{"formula": "Ti4Ta2C5", "sg": "No. 12", "xc": "r²SCAN", "reflectance (450 nm) [%]": 44, "reflectance (550 nm) [%]": 48, "reflectance (633 nm) [%]": 50, "reflectance (650 nm) [%]": 50}
{"formula": "RuZn3", "sg": "No. 221", "xc": "r²SCAN", "reflectance (450 nm) [%]": 41, "reflectance (550 nm) [%]": 36, "reflectance (633 nm) [%]": 33, "reflectance (650 nm) [%]": 33}
{"formula": "fluorite-type copper dialuminide", "sg": "No. 225", "xc": "r²SCAN", "reflectance (450 nm) [%]": 63, "reflectance (550 nm) [%]": 33, "reflectance (633 nm) [%]": 25, "reflectance (650 nm) [%]": 32}
{"formula": "Zr2Ni2Si3", "sg": "Cmcm", "xc": "r²SCAN", "reflectance (450 nm) [%]": 47, "reflectance (550 nm) [%]": 52, "reflectance (633 nm) [%]": 54, "reflectance (650 nm) [%]": 54}
{"formula": "Ir3Pt", "sg": "No. 123", "xc": "r²SCAN", "reflectance (450 nm) [%]": 75, "reflectance (550 nm) [%]": 76, "reflectance (633 nm) [%]": 77, "reflectance (650 nm) [%]": 78}
{"formula": "Mg2NbRh5B2", "sg": "No. 127", "xc": "r²SCAN", "reflectance (450 nm) [%]": 52, "reflectance (550 nm) [%]": 48, "reflectance (633 nm) [%]": 48, "reflectance (650 nm) [%]": 49}
{"formula": "Na", "sg": "Im-3m", "xc": "r²SCAN", "reflectance (450 nm) [%]": 94, "reflectance (550 nm) [%]": 96, "reflectance (633 nm) [%]": 96, "reflectance (650 nm) [%]": 97}
{"formula": "Y3Au7Ga4", "sg": "No. 12", "xc": "r²SCAN", "reflectance (450 nm) [%]": 53, "reflectance (550 nm) [%]": 57, "reflectance (633 nm) [%]": 61, "reflectance (650 nm) [%]": 61}
{"formula": "BaIrAs2", "sg": "No. 63", "xc": "r²SCAN", "reflectance (450 nm) [%]": 43, "reflectance (550 nm) [%]": 44, "reflectance (633 nm) [%]": 44, "reflectance (650 nm) [%]": 44}
{"formula": "ScCoBC", "sg": "No. 129", "xc": "r²SCAN", "reflectance (450 nm) [%]": 44, "reflectance (550 nm) [%]": 48, "reflectance (633 nm) [%]": 51, "reflectance (650 nm) [%]": 51}
{"formula": "InHfS2", "sg": "No. 156", "xc": "r2SCAN+rVV10", "reflectance (450 nm) [%]": 39, "reflectance (550 nm) [%]": 21, "reflectance (633 nm) [%]": 42, "reflectance (650 nm) [%]": 43}
{"formula": "CaYPt2Ga4", "sg": "No. 38", "xc": "r²SCAN", "reflectance (450 nm) [%]": 50, "reflectance (550 nm) [%]": 55, "reflectance (633 nm) [%]": 53, "reflectance (650 nm) [%]": 52}